Crystal; Space group; Theory; Number of electrons in occupied 4d states per Nb atom; Centroid of the occupied Nb 4d PDOS (EF = 0) [eV]; Number of electrons in occupied 4d states per Ru atom; Centroid of the occupied Ru 4d PDOS (EF = 0) [eV]; Number of electrons in occupied 4d states per Pd atom; Centroid of the occupied Pd 4d PDOS (EF = 0) [eV]
Nb-Ru-Pd compound NbRuPd2; P4/mmm; DFT (r2SCAN); 4.0; -3.09; 7.3; -2.34; 9.1; -3.64